Calculated properties

Task: estimate the r2SCAN meta-GGA result for B$_{144}$Mg$_{16}$N$_{15}$P in R3m.
Answer: cell volume (hexagonal axes) 4198 Å³ and number of formula units Z 3

Q: What does DFT (PBEsol) give for AgLa$_5$Zn$_4$ in P4/mmm?
A: The cell volume (Z = 1) is 253.8 Å³.

Task: estimate the PET-OMat-S (machine-learned potential) result for Ba$_3$Ge$_4$Zn$_2$ in C2/m.
Answer: cell volume (18 atoms) 508.7 Å³

Q: What does DFT (PBEsol) give for CRb$_2$SV in P$\bar{6}$m2?
A: The cell volume is 116.3 Å³ and the number of atoms in the cell is 5.

Task: estimate the DFT (PBEsol) result for A15 Cr$_3$Ge.
Answer: cell volume (8 atoms) 92.80 Å³

Task: estimate the DFT (PBEsol) result for B$_2$Mn$_5$Sn in I4/mcm.
Answer: cell volume 357.6 Å³ and number of formula units Z 4

Task: estimate the r2SCAN meta-GGA result for FeGeMn$_2$N in P4/mmm.
Answer: cell volume 61.10 Å³, number of atoms in the cell 5 and volume per atom 12.22 Å³

Q: What does DFT (PBEsol) give for Nb$_2$O$_6$Ti in P$\bar{3}$m1?
A: The cell volume is 88.33 Å³, the number of atoms in the cell is 9 and the volume per atom is 9.814 Å³.

Q: What does DFT (PBEsol) give for Ag$_6$InSi in P4/mmm?
A: The cell volume (Z = 1) is 135.2 Å³.

Q: What does r2SCAN+rVV10 give for FInO$_3$Te in P2$_1$/c?
A: The cell volume (Z = 4) is 343.0 Å³ and the volume per atom is 14.29 Å³.

Task: estimate the vdW-DF3-opt1 result for Mo$_2$NO$_5$Sr$_2$ in P4/mmm.
Answer: cell volume (Z = 1) 124.0 Å³

Task: estimate the GFN1-xTB (tight binding) result for W2S3Se in P2/m (remark: doubtful: it relaxed to a cell whose proportions differ from the given one's by over 8%).
Answer: cell volume 209.6 Å³, number of atoms in the cell 12 and volume per atom 17.47 Å³